According to r2SCAN, Mn5CoNi4 (space group #83) (remark: another spin order may be lower) has a magnetic moment of 23.87 μB per formula unit.